Simulation summary

Formula, Symmetry, Case, Functional, Bulk modulus [GPa]
Te₂SO₇, #31, -, r2SCAN+rVV10, 45
MgNiFe₄O₈, #12, -, r2SCAN+U, 191
Sr₃CaRh, #12, -, r2SCAN, 20
NdMgBi₂, #129, spin-unpolarized, r2SCAN+rVV10, 50
MgInAlTe₄, #82, -, LDA, 33
MgHg3As16, P-1, -, r2SCAN, 39
Sc₄Zr₂Ti₃Al₁₉, #47, -, r2SCAN, 102
Sc₄NiRh, #97, -, r2SCAN, 93
ordered Hf₀.₅Ti₁.₅N, #164, -, r2SCAN, 179
Cu₂O(SO₄), #58, -, r2SCAN, 60
Sr₃Hf₂ZrAs₆, #12, -, r2SCAN, 74
MnFeO3, R3, -, r2SCAN, 196
Ca₃Au₃In, #62, -, PBEsol, 58
YScZn₂, #123, -, PET-MAD-S 1.6 (machine-learned potential), 68
MnSbSe₂I, #12, -, r2SCAN+rVV10, 36
NbNi₂Al₅, #139, -, r2SCAN, 149